With r²SCAN+rVV10, we obtain for rhombohedral IrTe6Br3 (R-3c) a mean Bader charge (Ir) of -0.32 e, a mean Bader charge (Te) of 0.30 e and a mean Bader charge (Br) of -0.49 e.